Computed values

Task: estimate the vdW-DF-cx result for Cd3STe2 in P-3m1, trigonal.
Answer: volume of the conventional unit cell (Z = 1) 149.1 Å³